DFT results

compound & space group & system & functional & remark & result \\
\hline
BaCo2N2 & I4/mcm & - & DFT-r2SCAN & - & barium 5d density of states at the Fermi energy per eV per barium atom 0.18; cobalt 3d density of states at the Fermi energy per eV per cobalt atom 0.32; nitrogen 2p density of states at the Fermi energy per eV per nitrogen atom 0.088 \\
2D heterostructure PbBi$_2$Te$_4$/BiClTe & - & - & r2SCAN+rVV10 with HSE06 band edges & this method failed a lab check: barrier for holes & hole barrier from BiClTe into PbBi$_2$Te$_4$ -0.390 eV \\
AuKS$_5$ & #72 & (1 0 0) surface plane, top layer 4 S, then S, from the bulk band edges & DFT-HSE06 & - & CBM depth below vacuum 3.67 eV \\
ilmenite-type CuO$_3$V & #148 & (10$\bar{1}$7) surface plane & r2SCAN+U & - & γ$_{surf}$ 0.56 J m⁻² \\
GeKO$_5$U & #15 & - & r2SCAN+U shifted to the HSE06 gap & - & absorption threshold for vertical transitions at α = 1 μm⁻¹ 5.17 eV; calculated blueshift of the absorption onset from the bandgap 1.29 eV; absorption threshold for vertical transitions at α = 10 μm⁻¹ 5.47 eV; direct optical absorption coefficient α at λ = 589 nm 0.00 per μm; η$_{max}$ of an ideal 0.5 μm thick solar cell (direct transitions only) 0.0 % \\
C6H28As4N2O20Zn4 & P-1 & - & r2SCAN+rVV10 & - & electric field gradient V$_{zz}$ at N -3.49 ×10²¹ V/m²; N-site field-gradient asymmetry parameter 0.10; absolute value of the nuclear quadrupole coupling constant of nitrogen 1.72 MHz; highest ν$_{NQR}$(N) 1.34 MHz \\
Ba5Ru2O10 & C2221 & - & r2SCAN shifted to the HSE06 gap & - & real part of the refractive index for E ∥ a at 589 nm 2.31; n$_b$(589 nm) 2.29; RI at 589 nm (along c) 2.45 \\
Ga$_4$GeSe$_7$ & #164 & - & TASK & - & calculated band-gap energy 0.00 eV \\
AuCIrY$_2$ & #123 & - & DFT-PBEsol & - & ΔE$_f$ -0.72 eV/atom \\
BaGa$_2$NiZn & #123 & - & DFT-r2SCAN & - & unscreened Drude plasma energy 2.99 eV; minimum unscreened plasma energy over polarizations 2.68 eV; lowest plasmon energy 12.18 eV; solar absorptance α$_s$ (opaque) 44 %; visible transmittance T$_{vis}$ at a film thickness of 10 nm 18 %; energy width ΔE of the hyperbolic window 0.00 eV \\
Cl$_4$CoCu$_2$ & #121 & - & r2SCAN+U & - & in-plane (ab) electron effective mass 18 mₑ; effective mass of electrons along the crystallographic c axis 11 mₑ \\
C2Cl4N3P & Cmcm & -1.5% biaxial strain in the (010) plane & HISS & - & calculated band-gap energy 5.46 eV \\